Li3Ba2AgTe4 (P-3m1) | the study of doping limits (r2SCAN+rVV10, against HSE06's band edges) | p-type dopability limit above the valence band edge 0.43 eV | n-type doping limit below the conduction band minimum 1.15 eV